Computed values

## GaNb4C2P (P-6m2), pressure: 4.5 GPa
PBEsol+DMFT results
largest screened d-shell local moment in the paramagnetic phase: 0.050 μB
max. instantaneous d moment: 1.691 μB
quasiparticle mass renormalisation: 1.065

## Mn3Co4Sn (I4/mmm)
PBEsol+DMFT results
largest screened d-shell local moment in the paramagnetic phase: 3.518 μB
max. instantaneous d moment: 3.675 μB

## Mn2Pt5Co (P3m1), +3% biaxial strain in the (0001) plane, other dimensions held
PBEsol+DMFT results
largest screened d-shell local moment in the paramagnetic phase: 3.885 μB
max. instantaneous d moment: 3.995 μB

## CrPt6Cu (Fm-3m)
PBEsol+DMFT results
largest screened d-shell local moment in the paramagnetic phase: 3.725 μB
max. instantaneous d moment: 3.921 μB

## Mn2Fe4SnSi (P4/nmm), 2 + 2 superlattice
PBEsol+DMFT results
largest screened d-shell local moment in the paramagnetic phase: 2.991 μB
max. instantaneous d moment: 3.264 μB

## V3Pt5 (Amm2)
PBEsol+DMFT results
largest screened d-shell local moment in the paramagnetic phase: 0.673 μB
max. instantaneous d moment: 2.020 μB
quasiparticle mass renormalisation: 1.440

## HfTiGe (I4/mmm)
PBEsol+DMFT results
largest screened d-shell local moment in the paramagnetic phase: 0.318 μB
max. instantaneous d moment: 1.662 μB
quasiparticle mass renormalisation: 1.257

## AgAuPd6 (P4/mmm), lattice fixed to that of Pd6AuCu
PBEsol+DMFT results
largest screened d-shell local moment in the paramagnetic phase: 0.103 μB
max. instantaneous d moment: 0.699 μB
quasiparticle mass renormalisation: 1.183